Simulation summary

crystal; space group; system; theory; remark; result
Ti2TaMn; P4/mmm; Mo(Ti) center, substituted fraction x = 1/16; BEEF-vdW; -; electronic density of states near the Fermi level (within about 0.4 eV) 1.055 states/eV per atom
TiV2Sn; P42/mmc; -; WC; -; electronic density of states near the Fermi level (within about 0.4 eV) 1.471 states/eV per atom
HfMoSn2Se8; C2/m; -2.25% biaxial strain in the (010) plane; r2SCAN+rVV10; -; "electronic density of states near the Fermi level (within about 0.4 eV) 0.360 states/eV per atom; spin polarization around the Fermi energy 44.04 %; highest spin magnetic moment among all atomic sites 1.736 μB; energy relative to the unstrained structure 6.768 meV atom⁻¹; mean in-plane normal stress in the tension-positive convention -1.975 GPa"
TiTaNbMo6; Fmm2; -; r2SCAN; -; electronic density of states near the Fermi level (within about 0.4 eV) 0.684 states/eV per atom
Mg2YPt9; P4/mmm; Cu(Mg) center, substituted fraction x = 1/4; r2SCAN+SOC; -; electronic density of states near the Fermi level (within about 0.4 eV) 0.768 states/eV per atom
Ba2SrRuO6; R-3; -; r2SCAN; not the ground state; "electronic density of states near the Fermi level (within about 0.4 eV) 0.350 states/eV per atom; spin polarization around the Fermi energy 98.51 %; highest spin magnetic moment among all atomic sites 1.222 μB"
B2 MgAg; -; -; LDA (VWN); -; electronic density of states near the Fermi level (within about 0.4 eV) 0.297 states/eV per atom
SnHfNb2S8; P2/m; neutral S vacancy (next to 1 Hf and 2 Nb), 24-atom cell; v2-sregTM; -; electronic density of states near the Fermi level (within about 0.4 eV) 0.378 states/eV per atom
Ni2GaGeO6; R3; V(Ga) (q = 0) center, supercell of 40 atoms; HSE06; -; "electronic density of states near the Fermi level (within about 0.4 eV) 0.075 states/eV per atom; spin polarization around the Fermi energy 99.89 %; total magnetic moment per cell 9 μB; highest spin magnetic moment among all atomic sites 1.633 μB"
Ni5In; Cmmm; spins alternating (100) planes; r2SCAN; -; "electronic density of states near the Fermi level (within about 0.4 eV) 1.290 states/eV per atom; highest spin magnetic moment among all atomic sites 0.351 μB; relative energy E_rel (FM-initialized state taken as zero) 29.27 meV per Ni atom"
ReWTe4; P-3m1; -; rev-vdW-DF2; -; "electronic density of states near the Fermi level (within about 0.4 eV) 0.497 states/eV per atom; spin polarization around the Fermi energy 13.38 %; highest spin magnetic moment among all atomic sites 0.609 μB"
Nb2V2Pt; P2/m; -; revTPSS; -; electronic density of states near the Fermi level (within about 0.4 eV) 1.153 states/eV per atom
TaCu3Al2; P63/mmc; -; PBEsol; -; electronic density of states near the Fermi level (within about 0.4 eV) 0.350 states/eV per atom
Al4Zr2C5; C2/m; Co(Al) center (site 2 of 2), substituted fraction x = 1/12; PBEsol; doubtful: it relaxed to a cell whose proportions differ from the given one's by over 8%; "electronic density of states near the Fermi level (within about 0.4 eV) 0.228 states/eV per atom; spin polarization around the Fermi energy 9.89 %; total magnetic moment per cell 0.603 μB; highest spin magnetic moment among all atomic sites 0.435 μB"
Nb5Se4; I4/m; Au substituting for Nb (12-fold site), 1 in 15; r2SCAN; -; electronic density of states near the Fermi level (within about 0.4 eV) 0.503 states/eV per atom
Ir2Co8CuNi; C2; -; PBEsol; -; "electronic density of states near the Fermi level (within about 0.4 eV) 1.296 states/eV per atom; spin polarization around the Fermi energy -32.22 %; highest spin magnetic moment among all atomic sites 1.671 μB"
La5Zn2Sn; I4/mcm; Sn(Zn) (q = 0) center, supercell of 32 atoms; r2SCAN; -; electronic density of states near the Fermi level (within about 0.4 eV) 1.065 states/eV per atom
Y7LuAsP3Te4; Cm; two dopants in close proximity; PBEsol; -; electronic density of states near the Fermi level (within about 0.4 eV) 0.346 states/eV per atom
Rh2NiAl4; R-3m; V(Ni) (q = 0) center, supercell of 28 atoms; r2SCAN+rVV10; -; electronic density of states near the Fermi level (within about 0.4 eV) 0.301 states/eV per atom
ordered ZrMo0.5W0.5Si; C2/m; -; r2SCAN-L; -; electronic density of states near the Fermi level (within about 0.4 eV) 0.493 states/eV per atom
ScRh4Ga3; R-3m; Pd(Rh) center (8-fold site), substituted fraction x = 1/16; LDA; -; electronic density of states near the Fermi level (within about 0.4 eV) 0.390 states/eV per atom
IrBi3O7; Cmcm; Cl(O) center (site 2 of 4), substituted fraction x = 1/28; HSE06; -; electronic density of states near the Fermi level (within about 0.4 eV) 0.236 states/eV per atom
W3Fe; R-3m; -; SOGGA; -; "electronic density of states near the Fermi level (within about 0.4 eV) 0.667 states/eV per atom; highest spin magnetic moment among all atomic sites 1.871 μB"
Ca3Cu2Zn2Sb4; P-3m1; Cd(Zn) center, substituted fraction x = 1/6; HSE06; doubtful: the average over energy may be far from the value at the Fermi level itself, and can even change the other way; electronic density of states near the Fermi level (within about 0.4 eV) 0.022 states/eV per atom
Sc2RhGa8; Cmmm; Y(Sc) center, substituted fraction x = 1/6; LDA; -; electronic density of states near the Fermi level (within about 0.4 eV) 0.335 states/eV per atom
TaNb4Ge3; C2/c; Ta(Nb) (q = 0) center, supercell of 32 atoms; PBEsol; -; electronic density of states near the Fermi level (within about 0.4 eV) 0.544 states/eV per atom
V3WIr4; Imm2; -; PBEsol; -; "electronic density of states near the Fermi level (within about 0.4 eV) 0.696 states/eV per atom; ΔE_mix vs. Cmmm VIr and Cmmm WIr 14.34 meV atom⁻¹"
PdNi3B2; Fmm2; -; MS-B86bl; -; electronic density of states near the Fermi level (within about 0.4 eV) 0.590 states/eV per atom
Ti8Ta8C15N; Fmm2; -; PBEsol; -; electronic density of states near the Fermi level (within about 0.4 eV) 0.279 states/eV per atom
Sc3Ti5N8; R-3m; -; N12; -; electronic density of states near the Fermi level (within about 0.4 eV) 0.382 states/eV per atom
Sr5Pd2Sn; Fmmm; Pb(Sn) center, substituted fraction x = 1/4; r2SCAN; -; electronic density of states near the Fermi level (within about 0.4 eV) 0.559 states/eV per atom
In4AlAs2NSb2; Cm; -; PBEsol; -; electronic density of states near the Fermi level (within about 0.4 eV) 0.140 states/eV per atom